Simulation summary

Crystal, Symmetry, Theory, Result
monoclinic Hg2Ni3O8, C2/m, r2SCAN+U, cell volume 289.4 Å³; number of formula units Z 2
monoclinic BPH3F5, P21/m, r2SCAN+D4, cell volume (20 atoms) 212.8 Å³; volume per atom 10.64 Å³
orthorhombic Pb2BiTaO6, Amm2, SevenNet-0 (machine-learned potential), cell volume 354.9 Å³; number of formula units Z 2
tetragonal RbCrTe, P4/nmm, r2SCAN+rVV10, cell volume (Z = 2) 185.9 Å³
rocksalt NbC, -, MEAM (force field), cell volume 94.82 Å³; number of formula units Z 4
orthorhombic TlSn2Te3, Immm, DFT (r2SCAN), cell volume (12 atoms) 391.1 Å³
NbMnNi2, I4/mmm, PET-OMat-S (machine-learned potential), cell volume 102.8 Å³; number of atoms in the cell 8
monoclinic Rb2ThAu2Te4, C2/m, DFT (r2SCAN), cell volume (18 atoms) 659.3 Å³; volume per atom 36.63 Å³
tetragonal LiMn2Rh3, P4/mmm, PET-OMat-S (machine-learned potential), cell volume 79.26 Å³; number of atoms in the cell 6
trigonal ordered MoGa0.75Al4.25, P321, DFT (r2SCAN), cell volume (24 atoms) 363.8 Å³
orthorhombic In2GaPAs2, Imm2, MACE-MPA-0 (machine-learned potential), cell volume (Z = 2) 318.4 Å³
tetragonal NbVO4, I41md, DFT-PBEsol, cell volume (Z = 4) 258.4 Å³; volume per atom 10.77 Å³